{"formula": "Hf3Sc2MgN6", "sg": "C2/m", "xc": "r²SCAN", "energy above the convex hull [meV per atom]": 12, "cohesive energy [eV per atom]": 6.76, "density of states at the Fermi energy [per eV per atom]": 0.18, "bare linear specific-heat coefficient γ_b [mJ/(mol K²)]": 5.2, "density [g cm⁻³]": 8.93, "formation energy E_f calculated with spin–orbit coupling (SOC) [eV per atom]": -1.958}